crystal & symmetry & functional & remark & result \\
\hline
NaO (disodium peroxide) & No. 194 & vdW-DF3-opt1 & - & unit-cell volume 98.79 Å³; number of atoms in the cell 8 \\
Ca2MgBi2 & Cmc21 & r2SCAN meta-GGA & - & unit-cell volume 633.4 Å³; number of atoms in the cell 20; volume per atom 31.67 Å³ \\
S2 Sb6 Se1 Zn3 & No. 8 & rVV10 & doubtful: it relaxed to a cell whose proportions differ from the given one's by over 8% & unit-cell volume 697.3 Å³; number of atoms in the cell 24 \\
RbNaAuSb (rubidium sodium gold antimonide) & No. 40 & DFT-LDA & - & unit-cell volume 475.7 Å³; number of formula units Z 4 \\
Pt2SeBr2 & I-4m2 & rev-vdW-DF2 & - & unit-cell volume 247.6 Å³; number of formula units Z 2 \\
body-centered cubic titanium & - & r2SCAN meta-GGA & - & unit-cell volume (2 atoms) 34.43 Å³ \\
BrF (bromine(I) fluoride) & No. 19 & r2SCAN+rVV10 & - & unit-cell volume (16 atoms) 350.6 Å³ \\
As2 Nb1 Si2 Zr1 & No. 99 & HSE06 hybrid DFT & - & unit-cell volume (Z = 1) 101.1 Å³; volume per atom 16.84 Å³ \\
SrCu2 & I41/amd & BLYP & - & unit-cell volume (Z = 4) 286.9 Å³ \\
HfTi5N6 & P4/mmm & vdW-DF3-opt1 & - & unit-cell volume (Z = 1) 117.7 Å³ \\
Ag1 K5 O2 Se1 & No. 123 & DFT (PBEsol) & - & unit-cell volume (Z = 1) 250.1 Å³ \\
Na2Pd3S4 & Immm & r2SCAN meta-GGA & - & unit-cell volume (Z = 2) 334.6 Å³ \\
K$_{2}$MgZrSe$_{4}$ (potassium magnesium zirconium selenide) & No. 10 & r2SCAN+rVV10 & - & unit-cell volume 206.7 Å³; number of atoms in the cell 8 \\
Ge3 N4 W1 & No. 1 & r2SCAN meta-GGA & - & unit-cell volume 962.6 Å³; number of atoms in the cell 72 \\
zinc-blende HgSe & F-43m & vdW-DF3-opt2 & - & unit-cell volume 239.3 Å³; number of formula units Z 4 \\
zinc-blende InP & F-43m & PET-OMAD-S (machine-learned potential) & - & unit-cell volume (8 atoms) 203.4 Å³ \\
Mn$_{2}$AlP (manganese aluminum phosphide) & No. 4 & DFT (PBE) & - & unit-cell volume (8 atoms) 95.20 Å³ \\
Pb5 S4 Se1 & No. 12 & PET-MAD-S 1.6 (machine-learned potential) & - & unit-cell volume 546.0 Å³; number of formula units Z 2 \\
intermetallic Ag$_{4}$AuZn$_{4}$ & No. 139 & r2SCAN meta-GGA & - & unit-cell volume (18 atoms) 286.0 Å³; volume per atom 15.89 Å³ \\
NiB & Cmcm & rev-vdW-DF2 & - & unit-cell volume (Z = 4) 64.16 Å³; volume per atom 8.020 Å³ \\
Ag1 Cd1 Cu1 S4 Si1 & No. 82 & MACE-MPA-0 (machine-learned potential) & - & unit-cell volume (16 atoms) 338.9 Å³ \\
Ni$_{3}$PdSi$_{8}$ (nickel palladium silicide) & No. 221 & DFT-LDA & - & unit-cell volume 162.1 Å³; number of atoms in the cell 12 \\
TiSi$_{3}$ (titanium silicide) & No. 2 & r2SCAN meta-GGA & - & unit-cell volume (Z = 20) 1233 Å³ \\
Sc$_{2}$CuC$_{2}$ (scandium copper carbide) & No. 12 & DFT (PBEsol) & - & unit-cell volume (20 atoms) 265.6 Å³ \\
TaTi3CN & Cm & r2SCAN meta-GGA & - & unit-cell volume (Z = 2) 156.1 Å³ \\
NbMoS4 & C2/m & PBE+D3(BJ) & - & unit-cell volume (Z = 4) 430.1 Å³; volume per atom 17.92 Å³ \\
intermetallic W$_{2}$Mo & No. 65 & r2SCAN meta-GGA & - & unit-cell volume (12 atoms) 189.8 Å³; volume per atom 15.81 Å³ \\
MnIrO$_{4}$ (manganese iridium oxide) & No. 109 & r2SCAN meta-GGA & - & unit-cell volume (24 atoms) 238.6 Å³ \\
intermetallic ZnPd$_{2}$Ag & No. 225 & r2SCAN meta-GGA & - & unit-cell volume 240.7 Å³; number of atoms in the cell 16 \\
YScO$_{3}$ (yttrium orthoscandate) & No. 167 & PET-OMat-S (machine-learned potential) & - & unit-cell volume (hexagonal axes, Z = 6) 382.6 Å³; volume per atom 12.75 Å³ \\
intermetallic TiNb$_{11}$ & No. 71 & DFT (PBEsol) & - & unit-cell volume 416.8 Å³; number of formula units Z 2 \\
URhSi & Pnma & r2SCAN meta-GGA & - & unit-cell volume 216.7 Å³; number of formula units Z 4 \\